cubic SrS(100) grown on wurtz-stannite AgCd2GaS4(100) by r²SCAN+rVV10 with HSE06 band edges => valence offset (film less substrate) -0.47 eV, conduction offset (film less substrate) 0.72 eV